Computed values

Compound, Symmetry, Case, Method, Result
Ba4 Ga2 S5 Te2, P4/mbm, -, r2SCAN+rVV10, E_hull 0.0 meV atom⁻¹; crystal binding energy relative to isolated atoms 4.54 eV/atom; density 5.00 g/cm³; ΔH_f (incl. SOC) -1.822 eV/atom
Fe2Co4GaSi, P4/mmm, -, r2SCAN meta-GGA, formation enthalpy -0.4 eV/atom
α-FeSi₂, -, -, r2SCAN meta-GGA, "ω_p 2.78 eV; v_F,rms 3.31 ×10⁵ m/s; interconnect figure of merit ρλ 26.7 ×10⁻¹⁶ Ω m²; lowest free-carrier plasma energy 2.59 eV; ħω_p (max) 3.11 eV; resistivity × MFP along the best axis 18.5 ×10⁻¹⁶ Ω m²"
Cd2 Na3 O6 Sb1, C2/m, -, r2SCAN meta-GGA, rigidity modulus 49.9 GPa; E-modulus 127 GPa; Poisson's ratio ν 0.27; density 5.64 g/cm³; bulk modulus B 89.9 GPa; universal anisotropy index A^U 0.63
Mo3 Ta4, C2/m, +0.5% equibiaxial strain in (001), r2SCAN meta-GGA, cell parameter a 10.39 Å; lattice parameter b 3.241 Å; cell parameter along the c axis 7.134 Å; density 14.11 g/cm³; average nearest-neighbor distance 2.757 Å; smallest first-neighbour distance of molybdenum 2.744 Å
Ba2 Ga3 Ge1, Fmmm, -, r2SCAN meta-GGA, average Bader volume of Ba 29.4 Å3; average Bader volume of Ga 26.7 Å3; average Bader volume of Ge 30.9 Å3
monoclinic NdCuS₂(001) covered by orthorhombic SrSn(001), -, -, r2SCAN+rVV10, minimum atom–atom distance between film and substrate 2.55 Å; interface dipole barrier -0.681 eV
Ag3 Ce1 Cs2 F12, C2, -, HSE06 hybrid DFT, magnitude of the largest Ag magnetic moment within atomic spheres 0.60 Bohr magnetons; magnitude of the largest F magnetic moment within atomic spheres 0.17 Bohr magnetons
Bi1 In1 Pd14, P4/mmm, -, r2SCAN meta-GGA, rigidity modulus 40.3 GPa; E-modulus 112 GPa; Poisson's ratio ν 0.39; density 12 g/cm³; bulk modulus B 168 GPa; universal anisotropy index A^U 2.5
Be4 Mn1 Se5, I-4, -, r2SCAN with spin–orbit coupling, magnetic anisotropy constant K 0.0031 MJ/m³; magnetic anisotropy energy (MAE) 0.0036 meV per magnetic atom
Co1 Fe2 Ge1, F-43m, -, r2SCAN meta-GGA, formation enthalpy -0.1 eV/atom
Ba1 Ga2 O4, Ama2, -, r2SCAN meta-GGA, ε_∞ 3.22; ionic permittivity 9.99; real part of the refractive index 1.80; optical anisotropy Δn 0.023; sub-bandgap reflectance 0.081; electronic polarizability 11.2 Å³ per formula unit